First-principles data

We ran WC on TaNbFe2Co2Ga2 in P-4m2 (remark: doubtful: the result may have an error that comes from the set-up or the analysis) and found that its orbital moment of the most magnetic element is 0.006 μ_B.